DFT results

At the rVV10 level, Sn2TaSe4Te2 (space group No. 12) shows a unit cell volume (Z = 2) of 510.1 Å³.

At the r²SCAN level, LaGaOS2 (space group No. 29) shows a unit cell volume (Z = 4) of 403.8 Å³.

At the AM05 level, δ-Pd2Al3 shows a unit cell volume (5 atoms) of 78.74 Å³ and a volume per atom of 15.75 Å³.

According to PET-OMAD-S (machine-learned potential), PbSnCdTe3 (space group I4mm) has a unit cell volume (12 atoms) of 366.2 Å³.

According to MACE-MPA-0 (machine-learned potential), Hf2FeIr2CoGa2 (space group No. 115) has a unit cell volume (Z = 1) of 119.0 Å³.

At the PET-OMat-S (machine-learned potential) level, LaCd2Ge2 (space group No. 164) shows a unit cell volume of 127.0 Å³ and a number of formula units Z of 1.

According to r²SCAN, La6Ru2Ag (space group No. 12) has a unit cell volume (Z = 2) of 507.2 Å³.

According to r²SCAN, proustite silver orthothioarsenite has a unit cell volume (hexagonal axes, Z = 6) of 911.8 Å³.

At the GGA-PBEsol level, ZnWO4 (space group I41/a) shows a unit cell volume (24 atoms) of 260.9 Å³.

At the r²SCAN level, ScMnNi4 (space group No. 216) shows a unit cell volume (24 atoms) of 304.3 Å³ and a volume per atom of 12.68 Å³.

At the CHGNet 0.3.0 (machine-learned potential) level, ordered HgS0.5Te0.5 (space group No. 123) (remark: doubtful: it relaxed to a cell whose proportions differ from the given one's by over 8%) shows a unit cell volume of 108.5 Å³, a number of atoms in the cell of 4 and a volume per atom of 27.12 Å³.

At the r²SCAN level, EuPb3 (space group No. 221) shows a unit cell volume of 120.0 Å³ and a number of formula units Z of 1.

At the SevenNet-l3i5 (machine-learned potential) level, AgScSnO4 (space group No. 82) shows a unit cell volume of 261.4 Å³, a number of atoms in the cell of 14 and a volume per atom of 18.67 Å³.

At the PET-MAD-S 1.6 (machine-learned potential) level, Nb6BiSb (space group No. 200) shows a unit cell volume (Z = 1) of 150.9 Å³ and a volume per atom of 18.86 Å³.

According to GGA-PBE, TiNbO4 (space group No. 119) has a unit cell volume of 150.9 Å³ and a number of formula units Z of 2.

At the GGA-PBEsol level, KO8 (space group No. 107) shows a unit cell volume (Z = 2) of 275.5 Å³ and a volume per atom of 15.30 Å³.

At the GGA-PBEsol level, CuAl2-type dichromium boride shows a unit cell volume (12 atoms) of 109.5 Å³ and a volume per atom of 9.126 Å³.

At the rev-vdW-DF2 level, Cs2Ta2TeSSe4 (space group P1) shows a unit cell volume of 311.8 Å³, a number of formula units Z of 1 and a volume per atom of 31.18 Å³.

According to EAM (force field), CoNiCu2 (space group P4mm) has a unit cell volume of 45.75 Å³ and a number of formula units Z of 1.

At the r²SCAN level, PbZn3Te4 (space group No. 160) shows a unit cell volume (hexagonal axes) of 777.0 Å³ and a number of atoms in the cell of 24.

According to GGA-PBEsol, InAu3O2 (space group No. 51) has a unit cell volume of 222.7 Å³ and a number of formula units Z of 2.

According to HSE, Ca2Rh2Zn (space group No. 71) has a unit cell volume of 202.3 Å³ and a number of formula units Z of 2.

According to r²SCAN, BaSrRhH5 (space group No. 44) has a unit cell volume of 240.5 Å³ and a number of formula units Z of 2.

According to GGA-PBE, AuCuSb2 (space group P-3m1) has a unit cell volume (Z = 1) of 87.96 Å³ and a volume per atom of 21.99 Å³.

According to PET-OMat-S (machine-learned potential), AuCuCl2 (space group P3m1) has a unit cell volume of 88.06 Å³ and a number of atoms in the cell of 4.

According to HSE, TiPtSi (space group No. 62) has a unit cell volume of 175.1 Å³, a number of formula units Z of 4 and a volume per atom of 14.59 Å³.

At the r²SCAN level, Sc2MoGa (space group Fm-3m) shows a unit cell volume (16 atoms) of 292.6 Å³ and a volume per atom of 18.29 Å³.

At the HSE06+D3(BJ) level, ZrTiTe4 (space group No. 10) shows a unit cell volume of 156.6 Å³ and a number of formula units Z of 1.

At the PET-OMat-S (machine-learned potential) level, CaPb2MoO6 (space group No. 12) shows a unit cell volume (Z = 2) of 291.8 Å³.

According to GGA-PBEsol, Mn2CoPdNi12 (space group I4/mmm) has a unit cell volume of 349.1 Å³, a number of formula units Z of 2 and a volume per atom of 10.91 Å³.

According to SevenNet-0 (machine-learned potential), Ga2Al2N3As (space group No. 8) has a unit cell volume (Z = 2) of 222.0 Å³.

According to r2SCAN+U, orthorhombic bismuth chromite has a unit cell volume (20 atoms) of 233.2 Å³.